r2SCAN gives Ca4AuSnN2 in Amm2 a reflectivity (450 nm) of 38 %, a reflectivity (550 nm) of 30 %, a reflectivity (633 nm) of 29 % and a reflectivity (650 nm) of 29 %.

r2SCAN gives a Mo$_3$Si/Ga$_2$AsP (110) Schottky contact an interface energy E$_{int}$ of 1.44 J/m2.

r2SCAN+rVV10 gives tetragonal ZnSnP$_2$ (100)/tetragonal BaSrTi$_2$O$_6$ (110) [perovskite (100)] a work of separation of 0.34 J/m2, a d$_{min}$ (film–substrate) of 1.66 Å and an interface dipole (ID) of 0.11 eV.

PBEsol predicts that ZrZn$_5$Ga in No. 123 has a lowest zone-centre optic mode frequency (negative when imaginary) of 60.01 1/cm.

r2SCAN predicts that Cs$_2$Zr(IO$_3$)$_6$ in No. 148 (remark: without LO-TO splitting) has a highest Γ-point phonon frequency of 866 1/cm.

r2SCAN predicts that NaSnBrF2 in P21/m has an energy above hull (E$_{hull}$) of 11 meV/atom, a cohesion energy of 3.66 eV atom⁻¹, a mass density of 4.17 g/cm^3 and a spin-orbit-corrected formation energy per atom of -2.169 eV atom⁻¹.

r2SCAN+rVV10 gives TiO$_2$ (100) (P4$_2$/mnm)/tetragonal MgF$_2$ (100), lattice match 2 a work of separation of 2.04 J/m2, a d$_{min}$ (film–substrate) of 2.03 Å and an interface dipole (ID) of -0.469 eV.

r2SCAN predicts that YAu$_8$ in No. 139 has a DOS(E$_F$) of 0.34 per eV per atom.

r2SCAN+U predicts that CrHfSnO$_6$ in No. 163 has an effective mass of electrons in the (001) plane of 1.6 m0 and an electron mass parallel to the c-axis of 1.6 m0.

HSE06 predicts that Ba2Nb2O7 in Cmc21 has an electronic dielectric constant of 4.15, an optical index n of 2.04, a linear birefringence of 0.113, a reflectance R (hν < E$_g$) of 0.117 and an optical polarizability of 20.2 Å³ per formula unit.

PBEsol predicts that NbPdGe in No. 139 has a ΔE$_f$ of -0.5 eV atom⁻¹.

LDA+SOC gives NaCuC$_2$ in No. 123 a computed VBM–CBM gap of 0.7 eV.

r2SCAN predicts that Ta4Ru5Ga in P4/mmm has a Drude plasma frequency of 3.93 eV, a √⟨v_F²⟩ of 3.85 ×10⁵ m/s, an interconnect figure of merit ρλ of 14.3 ×10⁻¹⁶ Ω m², a minimum plasma energy ħω_p of 1.49 eV, a largest principal plasma frequency of 4.70 eV and a best-axis ρλ of 10.4 ×10⁻¹⁶ Ω m².

r2SCAN predicts that MgCdO$_2$ in No. 8 (at T = 600 K) has a κ$_L$ of 6.5 W m-1 K-1, an isotopically pure lattice thermal conductivity of 6.6 W m-1 K-1, a lattice thermal conductivity κ$_L$ for 100 nm grains of 4.7 W m-1 K-1, a lattice thermal diffusivity α$_L$ of 2.3 mm²/s, a volumetric heat capacity at constant volume of 2.80 MJ/(m³ K) and a heat-capacity-weighted phonon–phonon linewidth in per cent of frequency of 2.4.

r2SCAN gives Rh$_4$Zn$_2$GaGe in No. 123 an unscreened Drude plasma frequency ħω_p of 4.80 eV, an unscreened plasma energy (minimum over polarisation directions) of 4.73 eV, a lowest plasmon frequency of 19.44 eV, a solar absorptivity of the opaque material of 47 %, a luminous transmittance of a 10 nm thick film of 24 % and a width of the hyperbolic region of 0.00 eV.

r2SCAN predicts that NbSb$_2$ in No. 12 has a mean atoms-in-molecules (AIM) basin volume for Nb of 16.0 Å^3 and a mean atoms-in-molecules (AIM) basin volume for Sb of 26.4 Å^3.

r2SCAN with HSE06 band edges gives the point defect Li$_{Nb}$ in ferroelectric LiNbO$_3$ in No. 161 a donor level (+/0) above E$_v$ of 1.82 eV, a donor level (+/0) below E$_c$ of 3.21 eV, a transition level (0/4-) above E$_v$ of 2.11 eV and a transition level (0/4-) below E$_c$ of 2.93 eV.

vdW-DF3-opt2 predicts that Sc$_2$Zn in No. 139 has a ΔE$_f$ of -0.2 eV atom⁻¹.

DD-RSH-CAM gives S vacancy in La3AgSiS7 in P63 (site 6c at 0.12 0.59 0.77) (remark: further charges may be stable) a transition level (2+/0) above E$_v$ of 1.88 eV and a transition level (2+/0) below E$_c$ of 1.21 eV.

r2SCAN+U predicts that HfV$_2$O$_6$ in No. 12 (at T = 600 K) has an intragrain lattice thermal conductivity along a for a grain size of 100 nm of 2.3 W m-1 K-1, a lattice thermal conductivity κ$_L$ of an individual 100 nm crystallite along the b axis of 3.7 W m-1 K-1 and a c-axis lattice thermal conductivity of a single 100 nm grain of 3.0 W m-1 K-1.

r2SCAN+U predicts that Ni$_2$Co$_3$O$_8$ in No. 2 has an rms atomic displacement of nickel per Cartesian direction at 0 K of 0.037 Å, an rms atomic displacement of cobalt per Cartesian direction at 0 K of 0.033 Å and an rms atomic displacement of oxygen per Cartesian direction at 0 K of 0.049 Å.

PBEsol gives Ta2Ti2MoP5 in P-6m2 (remark: without LO-TO splitting) a highest Γ-point phonon frequency of 418 1/cm.

r2SCAN+rVV10 predicts that MgC in No. 11 has a ΔE$_f$ of 0.1 eV atom⁻¹.

r2SCAN gives ZrNi$_2$Pd in No. 123 a Zr-4d N(E$_F$) per eV per Zr atom of 0.34, a Ni-3d N(E$_F$) per eV per Ni atom of 0.28 and a Pd-4d N(E$_F$) per eV per Pd atom of 0.042.

r2SCAN predicts that wolframite-type ScTaO$_4$ has a computed VBM–CBM gap of 4.6 eV.

r2SCAN predicts that La$_2$CoGa in No. 63 has a cobalt electric field gradient (V$_{zz}$) of 4.98 ×10²¹ V/m², a η$_Q$(Co) of 0.04, a magnitude of the Co quadrupole coupling constant of 50.6 MHz, a highest nuclear quadrupole resonance frequency of cobalt of 10.8 MHz, a gallium electric field gradient (V$_{zz}$) of -6.01 ×10²¹ V/m² and a η$_Q$(Ga) of 0.81.

r2SCAN gives ScCoBN in P4/nmm a bulk modulus of 227 GPa.

r2SCAN+rVV10 predicts that AlB2-type YSi$_2$ (10-10)/tetragonal Bi$_2$O$_2$Se (103) has a d$_{min}$ (film–substrate) of 1.65 Å and an interface dipole (ID) of 0.06 eV.

r2SCAN predicts that Mn$_5$SiC in No. 63 has a silicon electric field gradient (V$_{zz}$) of 2.97 ×10²¹ V/m², a η$_Q$(Si) of 0.87, a carbon electric field gradient (V$_{zz}$) of -0.65 ×10²¹ V/m² and a η$_Q$(C) of 0.95.

r2SCAN+U and HSE06 gives Er$_2$Mn$_2$O$_7$ pyrochlore an electronic dielectric constant of 6.12, a lattice contribution to the static dielectric constant of 13.2, an optical index n of 2.47, a linear birefringence of 0.000, a reflectance R (hν < E$_g$) of 0.180 and an optical polarizability of 18.0 Å³ per formula unit.

r2SCAN+U gives Ce2Hf2O7 in Fd-3m an on-site magnetic moment m_Ce of 0.93 μB.

r2SCAN gives Ti5Ge3 in P63/mcm a plasma energy ħω_p of 2.4 eV, a root-mean-square Fermi velocity of 0.27 ×10⁶ m/s, a N_↑(E$_F$) + N_↓(E$_F$) of 0.49 per eV per atom, an electron–phonon mass-enhancement parameter λ of 0.26, a transport electron-phonon coupling constant of 0.28 and a phonon energy at which the cumulative transport electron-phonon coupling reaches half its total of 22 meV.